{"formula": "rhombohedral FePd4Si2", "sg": "R-3m, no. 166", "case": "constrained to the FeRh4Si2 lattice", "xc": "GGA-PBEsol", "magnetic moment per atom [Bohr magnetons per atom]": 0.37}
{"formula": "orthorhombic YSc2Ru", "sg": "Cmcm, no. 63", "xc": "r²SCAN", "magnetic moment per atom [Bohr magnetons per atom]": 0.14}
{"formula": "V10Co", "sg": "C2/m", "xc": "r²SCAN", "magnetic moment per atom [Bohr magnetons per atom]": 0.11}
{"formula": "SrCa2Ni2", "sg": "C2/c", "xc": "r²SCAN", "magnetic moment per atom [Bohr magnetons per atom]": 0.13}
{"formula": "orthorhombic Fe5Pt", "sg": "Cmmm, no. 65", "xc": "r²SCAN", "magnetic moment per atom [Bohr magnetons per atom]": 2.44}
{"formula": "orthorhombic Ba3MgMn6Cu2As6Te2", "sg": "Imm2, no. 44", "xc": "HSEsol", "magnetic moment per atom [Bohr magnetons per atom]": 0.00}
{"formula": "monoclinic La2GaSi", "sg": "P2_1/m, no. 11", "xc": "r²SCAN", "remark": "the magnetic order is undecided", "magnetic moment per atom [Bohr magnetons per atom]": 0.00}
{"formula": "RbNaCo2Cl6", "sg": "C2/c", "xc": "r²SCAN+U+rVV10", "magnetic moment per atom [Bohr magnetons per atom]": 0.00}